Simulation summary

[r2SCAN] Fr2BiF6 [P-3m1, #164]: unit cell volume (9 atoms) = 193.9 Å³, volume per atom = 21.55 Å³